Computed values

Fe3 Ir1 Si4 [R3] | r2SCAN meta-GGA | conventional cell volume (hexagonal axes, 24 atoms) 280.6 Å³ | volume per atom 11.69 Å³
Nb1 O3 Rb1 [P4mm] | MACE-MPA-0 (machine-learned potential) | conventional cell volume 90.00 Å³ | number of atoms in the cell 5
Co5 Si1 [Cmmm] | r2SCAN meta-GGA | conventional cell volume 130.2 Å³ | number of formula units Z 2
Ag4 Cl1 [Cmcm] | rev-vdW-DF2 | conventional cell volume (Z = 4) 389.8 Å³ | volume per atom 19.49 Å³
NaBaRh4As4 [Cmmm] | r²SCAN+rVV10 | conventional cell volume (20 atoms) 405.4 Å³
MgLu2GeO6 [R-3] | PET-OMat-S (machine-learned potential) | conventional cell volume (hexagonal axes, 30 atoms) 338.7 Å³ | volume per atom 11.29 Å³
V2Rh3Pd3 [P63/mmc] | DFT (PBE) | conventional cell volume 227.0 Å³ | number of atoms in the cell 16 | volume per atom 14.19 Å³
Ag1 In2 Ni2 [P3m1] | DFT (PBEsol) | conventional cell volume (Z = 1) 83.19 Å³